crystal & symmetry & system & method & remark & result \\
\hline
Cs2ZnTiS4 & Fddd & - & r2SCAN+rVV10 & - & electron effective mass for density of states calculations 2.4 mₑ; effective density of states at the conduction band edge at 300 K 9.1e+19 per cm³; gap to the next-higher conduction band 0.00 eV; hole eff. mass 2.3 mₑ; hole DOS effective mass 4.6 mₑ; hole effective density of states (Nv) at 300 K 2.4e+20 per cm³ \\
AuIn2 & Pnma & - & AM05 & - & near-Fermi-level density of states (DOS, window half-width ≈ 0.4 eV) 0.387 states/eV per atom \\
trigonal TbH$_3$ & - & hole transport & r2SCAN + spin-orbit coupling & The undoped crystal's own electrons and holes change the coefficient by 10 μV/K or more up to 10¹⁹ per cm³ at 300 K, up to 10¹⁹ at 600 K and up to 10²⁰ at 900 K, and the second set's often at heavier doping and lower temperature too. Those values hang on the gap, and on giving electrons and holes the same relaxation time. r2SCAN can close a real gap. In the DFT code and without spin-orbit coupling, HSE06 gives these bands a gap of 0.27 eV & S (300 K, doping 1e+18 cm⁻³) 33 μV/K; S (300 K, doping 1e+19 cm⁻³) 118 μV/K; S (300 K, doping 1e+20 cm⁻³) 48 μV/K \\
Ca4MgSi2N6 & Fddd & Al on Si's site & r2SCAN with HSE06 band edges & further charges may be stable & unpaired-electron count n$_{unp}$ at a net charge of 0 1; unpaired-electron count n$_{unp}$ at a net charge of -1 0.00 \\
Tl2CeSe3 & C2/m & - & r2SCAN+rVV10 & - & n(Tl 6s) per atom summed over filled states 1.9; Tl 6s-band center vs. VBM (occupied states) -4.27 eV; n(Tl 6p) per atom summed over filled states 1.0; n(Ce 5d) per atom summed over filled states 2.1; n(Ce 4f) per atom summed over filled states 1.0; Ce 4f-band center vs. VBM (occupied states) -1.05 eV \\
BaAg$_2$AlSe$_4$ & I222 & - & r2SCAN+rVV10 & - & K$_0$ 49 GPa \\
Sr$_3$AlO$_4$F (101) & I4/mcm & terminated by half a plane of O$_2$F over Sr, O, SrAl, O, Sr, O$_2$F and Sr & r2SCAN & - & out-of-plane displacement of outer oxygen atoms (positive away from the slab centre) -0.45 Å; out-of-plane displacement of outer fluorine atoms (positive away from the slab centre) -0.14 Å \\
alpha-Al$_2$O$_3$ & - & aluminum self-interstitial, at the chemical potential limit most favorable to the defect & r2SCAN with HSE06 band edges & further charges may be stable & formation energy at the VBM for charge state +3 -9.20 eV; formation energy at the VBM for charge state +2 -2.27 eV; formation energy at the VBM for charge state +1 4.21 eV \\
AgCu$_2$TeS & P2$_1$/m & - & r2SCAN & - & K$_0$ 48 GPa \\
CO$_2$ & P2$_1$/c & - & r2SCAN & - & hole conductivity effective mass (directional harmonic mean) 1.727 mₑ \\
W$_2$Mn$_{21}$C$_6$ & Fm-3m & - & r2SCAN & - & density of states at the Fermi level 0.41 per eV per atom \\
Na2Mg2FeH8 & Pbam & electrons & HSE06 + spin-orbit coupling & - & peak relaxation-time-normalized power factor at 300 K with S at least 100 μV K⁻¹ in absolute value 14 ×10¹⁰ W/(m K² s) \\
Zr(AsO$_4$)F & C2/m & - & r2SCAN & - & 11 component of the elastic stiffness tensor in Voigt notation 212 GPa; 12 component of the elastic stiffness tensor in Voigt notation 51.9 GPa; 13 component of the elastic stiffness tensor in Voigt notation 104 GPa; 22 component of the elastic stiffness tensor in Voigt notation 271 GPa; 23 component of the elastic stiffness tensor in Voigt notation 54.2 GPa; 33 component of the elastic stiffness tensor in Voigt notation 237 GPa \\
Ca$_8$LaPt$_6$ & R-3 & - & r2SCAN & - & average volume of calcium atoms by Bader partitioning 15.2 Å^3; average volume of lanthanum atoms by Bader partitioning 22.5 Å^3; average volume of platinum atoms by Bader partitioning 39.8 Å^3 \\
Tl$_2$Hg$_3$S$_4$ & C2/c & - & revPBE+D3 & - & calculated lowest direct bandgap 1.62 eV \\
Al$_7$P$_2$As$_3$Sb$_2$ & R3m & (10-10) plane strained biaxially by -3% & PET-MAD-S 1.6 (machine-learned potential) & - & frequency of the lowest Γ-point optical mode (negative values denote imaginary frequencies) 34.21 cm⁻¹ \\